Computed values

Task: estimate the PBEsol result for Na2H4ScO4Cl (space group #129) (remark: without LO-TO splitting).
Answer: ω_max(Γ) 3497 cm⁻¹

Task: estimate the HSE06 result for AuSr2 (space group #58) ((010) in-plane biaxial strain of -1.2%) (remark: without LO-TO splitting).
Answer: ω_max(Γ) 127 cm⁻¹

Task: estimate the HSE06 result for Ir4YSc (space group #216) (remark: without LO-TO splitting).
Answer: ω_max(Γ) 235 cm⁻¹

Q: What does HSE06 give for SnZrO4 (space group #65) (4 GPa) (remark: without LO-TO splitting)?
A: The ω_max(Γ) is 797 cm⁻¹.

Task: estimate the HSE06 result for ScLaCS (space group #160) (remark: without LO-TO splitting).
Answer: ω_max(Γ) 491 cm⁻¹

Q: What does r2SCAN+rVV10 give for GaSb3STe5 (space group #160) (2 GPa) (remark: without LO-TO splitting)?
A: The ω_max(Γ) is 224 cm⁻¹.

Task: estimate the PBEsol result for Zn2Cd3Mg3O8 (space group #99) (remark: without LO-TO splitting).
Answer: ω_max(Γ) 613 cm⁻¹

Task: estimate the rVV10 result for Ca2PbBr6 (space group C2/m) (-1.2% biaxial strain in the (001) plane) (remark: without LO-TO splitting).
Answer: ω_max(Γ) 226 cm⁻¹

Task: estimate the r2SCAN result for PbRh5CoMo (space group #47) (remark: without LO-TO splitting).
Answer: ω_max(Γ) 242 cm⁻¹

Task: estimate the PBEsol result for Mn2MgB2 (space group #139) (remark: without LO-TO splitting).
Answer: ω_max(Γ) 693 cm⁻¹

Q: What does HSE06 give for BaAuZnGe2 (space group I4mm) (remark: without LO-TO splitting)?
A: The ω_max(Γ) is 172 cm⁻¹.

Q: What does PBEsol give for NaFr3BrCl3 (space group #38) (remark: without LO-TO splitting)?
A: The ω_max(Γ) is 155 cm⁻¹.